Tl3MnSn2Te6 [C2/m] | r2SCAN+rVV10 | distance between the nearest manganese and tellurium atoms: 2.87 Å | distance between the nearest tin and tellurium atoms: 3.04 Å | distance between the nearest thallium and tellurium atoms: 3.28 Å
V10S21 [P-1] | r2SCAN+rVV10 (remark: the magnetic order is undecided) | largest atom-resolved magnetic moment: 1.82 μ_B | μ_0M_s: 0.32 T | magnitude of the spin polarization at the Fermi level: 100 % | energy by which FM order is favored over the best competing order: 0.0 meV per magnetic atom
CdInPS [R3m] | r2SCAN+rVV10 | principal EFG component V_zz at the P site: -1.54 ×10²¹ V/m² | EFG asymmetry parameter η at the P site: 0.00 | principal EFG component V_zz at the S site: 2.47 ×10²¹ V/m² | EFG asymmetry parameter η at the S site: 0.00 | magnitude of the S quadrupole coupling constant: 4.14 MHz | max. NQR freq. (S): 2.07 MHz
KAsS2 [Cc] | DFT (r2SCAN) | mean atomic volume: 29.6 Å³/atom
HfBaN2 [P4/nmm] | DFT (r2SCAN) | lowest optical phonon frequency at Γ (imaginary shown as negative): 70.99 cm⁻¹ | orientationally averaged electronic relative permittivity ε_r,∞: 6.490 | direction-averaged n(0): 2.548
ordered Mg0.25Cd0.75S0.625Se0.375 [P3m1] | DFT (r2SCAN) | mean atomic volume: 26.0 Å³/atom
tungsten(VI) oxytetrabromide (WOBr4) [I4] | r2SCAN+rVV10 | principal EFG component V_zz at the W site: -28.7 ×10²¹ V/m² | EFG asymmetry parameter η at the W site: 0.00 | principal EFG component V_zz at the O site: -0.045 ×10²¹ V/m² | EFG asymmetry parameter η at the O site: 0.00 | magnitude of the O quadrupole coupling constant: 0.028 MHz | max. NQR freq. (O): 0.008 MHz
AuRuNb2 [I4/mmm] | DFT (r2SCAN) | EFG asymmetry parameter η at the Nb site: 0.00 | principal EFG component V_zz at the Ru site: -1.65 ×10²¹ V/m² | EFG asymmetry parameter η at the Ru site: 0.00
AmLa2O5 [C2/c] | r2SCAN shifted to the HSE06 gap | refractive index at 589 nm at 36° to the c axis: 2.07 | refractive index n_b at 589 nm: 2.10 | refractive index at 589 nm in a direction 16° from the a axis: 2.14
SbTe2 [C2/m] | LAK (remark: doubtful: it includes the strain energy of another functional's geometry) | E_f: 0.03 eV/atom
MnPt6Sb [P4/mmm] | DFT (r2SCAN) | density of states at the Fermi level: 0.48 per eV per atom
NbRb2Cl4F2 [C2/m] | r2SCAN+rVV10 shifted to the HSE06 gap | refractive index at 589 nm in a direction 7° from the a axis: 1.65 | refractive index n_b at 589 nm: 1.75 | principal refractive index at 589 nm (axis nearly normal to the ab plane): 1.76